DFT results

Within DFT (r2SCAN), Hf₄AsN₄Te in Pmmm is found to have a unit cell volume (Z = 1) of 184.7 Å³ and a volume per atom of 18.47 Å³.
Hf2Pd2LiAg in Amm2 was studied in hybrid DFT (HSE06), where its unit cell volume (12 atoms) equals 207.5 Å³.
Within MACE-MPA-0 (machine-learned potential), MgHg₂O₃ in Cmc2₁ is found to have a unit cell volume of 386.7 Å³, a number of atoms in the cell of 24 and a volume per atom of 16.11 Å³.
Within r2SCAN+rVV10, ZrSnBr6 in C2/m is found to have a unit cell volume of 523.2 Å³ and a number of atoms in the cell of 16.
TiZnCu₂S₂Se₂ in Fmm2 was studied in DFT (r2SCAN), where its unit cell volume (32 atoms) equals 649.7 Å³.
Within DFT (r2SCAN), TaSrN₂ in P4/nmm is found to have a unit cell volume of 126.8 Å³ and a number of formula units Z of 2.
OsNaRbO₄ in I-4 was studied in WC, where its unit cell volume equals 292.8 Å³ and its number of atoms in the cell equals 14.
TiZr₂Sc₆Mg₆ in Fmmm was studied in DFT (r2SCAN), where its unit cell volume equals 1379 Å³ and its number of formula units Z equals 4.